First-principles data

With r2SCAN+rVV10, we obtain for Cs2TlAgF6 (Fm-3m) a volume of the conventional unit cell (Z = 4) of 750.8 Å³.
With PBEsol, we obtain for aluminium diboride (P6/mmm) a volume of the conventional unit cell of 25.46 Å³ and a number of formula units Z of 1.
With PBEsol, we obtain for Mg3Si2GeP6 (C2) a volume of the conventional unit cell (Z = 2) of 504.7 Å³ and a volume per atom of 21.03 Å³.
With r2SCAN, we obtain for Ba2CaWN4 (Pmmn) a volume of the conventional unit cell of 310.9 Å³ and a number of atoms in the cell of 16.
Calculations on strontium tin oxide (R-3) with PBEsol yield a volume of the conventional unit cell (hexagonal axes, Z = 6) of 440.9 Å³.
Calculations on HfMoWO9 (P4mm) with PBEsol yield a volume of the conventional unit cell (12 atoms) of 176.3 Å³.
Calculations on Au5HgSbO6 (P-31c) with SevenNet-0 (machine-learned potential) yield a volume of the conventional unit cell (Z = 2) of 399.7 Å³.
Calculations on Zr2PtSi2 (Immm) with PBEsol yield a volume of the conventional unit cell of 166.3 Å³ and a number of atoms in the cell of 10.
Calculations on double perovskite La2NiTiO6 with r2SCAN+U+rVV10 yield a volume of the conventional unit cell (Z = 2) of 241.2 Å³.
With HSE12, we obtain for BaMg4La (F-43m) a volume of the conventional unit cell of 747.5 Å³, a number of atoms in the cell of 24 and a volume per atom of 31.14 Å³.
With r2SCAN+rVV10, we obtain for cubic aluminium nitride (F-43m) a volume of the conventional unit cell (Z = 4) of 83.12 Å³.
Calculations on Co22InB6 (Fm-3m) with PBE yield a volume of the conventional unit cell (Z = 4) of 1158 Å³.
With PBEsol, we obtain for PdAl5 (I4/mcm) a volume of the conventional unit cell (Z = 4) of 401.0 Å³.
Calculations on V11Mo (Immm) with PBEsol yield a volume of the conventional unit cell of 315.1 Å³ and a number of formula units Z of 2.
With MACE-MPA-0 (machine-learned potential), we obtain for YCuSe2 (R-3m) a volume of the conventional unit cell (hexagonal axes) of 360.5 Å³ and a number of atoms in the cell of 12.
Calculations on FePd2Pt (Fmmm) with r2SCAN yield a volume of the conventional unit cell (16 atoms) of 232.0 Å³ and a volume per atom of 14.50 Å³.
Calculations on SnSi3S6 (R3) with rev-vdW-DF2 yield a volume of the conventional unit cell (hexagonal axes) of 640.3 Å³ and a number of atoms in the cell of 30.
Calculations on Cs7Ni4F15 (P2_1/c) with r2SCAN+U yield a volume of the conventional unit cell (Z = 2) of 980.7 Å³.
With PET-MAD-S 1.6 (machine-learned potential), we obtain for L12 Au3Pd (Pm-3m) a volume of the conventional unit cell (4 atoms) of 68.31 Å³.
With PBEsol, we obtain for SrMgTi2O6 (I4mm) a volume of the conventional unit cell (20 atoms) of 248.2 Å³.
With LDA, we obtain for β′-AgCd a volume of the conventional unit cell of 35.52 Å³, a number of formula units Z of 1 and a volume per atom of 17.76 Å³.
With LDA, we obtain for Ag2CuAl (P2/m) a volume of the conventional unit cell of 58.26 Å³, a number of formula units Z of 1 and a volume per atom of 14.56 Å³.
With r2SCAN+rVV10, we obtain for Ba2Sn2As2P (C2/m) a volume of the conventional unit cell (14 atoms) of 412.0 Å³.
Calculations on germanium(II) selenide (Cmcm) with rev-vdW-DF2 yield a volume of the conventional unit cell of 181.5 Å³ and a number of atoms in the cell of 8.